Simulation summary

Within DFT (PBEsol), Ir4HgGa3 (space group P4/mmm) is found to have a reflectance at 589 nm of 47.81 %, a refractive index at 589 nm of 3.004, an extinction coefficient at 589 nm of 2.644, a refractive index at 193 nm of 2.515 and an extinction coefficient at 193 nm of 2.220.
Within r2SCAN meta-GGA, FeSbO4 (space group I41md) (on the lattice of FeBiO4) (remark: doubtful: a missing or small moment may come from starting with too little spin, or none) is found to have a reflectance at 589 nm of 18.16 %, a refractive index at 589 nm of 2.023, an extinction coefficient at 589 nm of 0.865, a refractive index at 193 nm of 1.615 and an extinction coefficient at 193 nm of 0.930.
potassium copper gold chloride (K2CuAuCl6) (space group I4/mmm) was studied in HSE06 hybrid DFT (remark: doubtful: the result may have an error that comes from the set-up or the analysis), where its reflectance at 589 nm equals 45.52 %.
Within r2SCAN+rVV10, InB3N2P2 (space group Pmm2) (-3% biaxial strain in the (010) plane) is found to have a reflectance at 589 nm of 30.98 %, a refractive index at 589 nm of 3.070, an extinction coefficient at 589 nm of 1.108, a refractive index at 193 nm of 1.987 and an extinction coefficient at 193 nm of 0.885.
Within DFT (PBEsol), ThCuSbO (space group P4/nmm) is found to have a reflectance at 589 nm of 48.63 %, a refractive index at 589 nm of 4.345, an extinction coefficient at 589 nm of 2.294, a refractive index at 193 nm of 1.877 and an extinction coefficient at 193 nm of 2.088.